Calculated properties

We ran SevenNet-0 (machine-learned potential) on CdZn$_{2}$Te$_{3}$ (space group Cm, no. 8) and found that its volume of the unit cell (Z = 2) is 379.4 Å³. We ran optB86b-vdW on Bi$_{2}$Ga$_{4}$O$_{9}$ (space group Pbam, no. 55) and found that its volume of the unit cell (30 atoms) is 396.6 Å³. We ran DFT (r2SCAN) on CsRbBr$_{6}$ (space group P2$_{1}$, no. 4) and found that its volume of the unit cell is 622.9 Å³ and its number of formula units Z is 2. We ran rev-vdW-DF2 on FeGe2F6 (space group P-1) and found that its volume of the unit cell is 142.0 Å³, its number of formula units Z is 1 and its volume per atom is 15.78 Å³. When GeSi$_{3}$ (space group P$\bar{4}$m2, no. 115) is calculated with GFN1-xTB (tight binding), the volume of the unit cell is 90.23 Å³, the number of formula units Z is 1 and the volume per atom is 22.56 Å³. We ran DFT (r2SCAN) on SrCo$_{3}$Al$_{2}$ (space group P6/mmm, no. 191) and found that its volume of the unit cell is 98.47 Å³, its number of atoms in the cell is 6 and its volume per atom is 16.41 Å³. When CaCdPb (space group P-62m) is calculated with PBE+D3(BJ), the volume of the unit cell (Z = 3) is 249.2 Å³. We ran DFT (r2SCAN) on MnMo$_{2}$O$_{7}$ (space group R$\bar{3}$, no. 148) and found that its volume of the unit cell (hexagonal axes, Z = 3) is 577.5 Å³ and its volume per atom is 19.25 Å³. When ZrTi$_{5}$BSb$_{2}$ (space group Amm2, no. 38) is calculated with DFT (r2SCAN), the volume of the unit cell (Z = 2) is 313.2 Å³. We ran DFT (r2SCAN) on La$_{4}$C$_{3}$ (space group I$\bar{4}$3d, no. 220) and found that its volume of the unit cell (28 atoms) is 615.7 Å³. We ran DFT (LDA) on SnHfO$_{4}$ (space group Cc, no. 9) and found that its volume of the unit cell (24 atoms) is 692.0 Å³. When Ba3Zn2P4 (space group C2/m) is calculated with DFT (PBEsol), the volume of the unit cell is 446.4 Å³ and the number of atoms in the cell is 18.